Simulation summary

DFT-r2SCAN run on double perovskite Ba2MgWO6 in Fm-3m finished: formation energy per atom = -3.01 eV per atom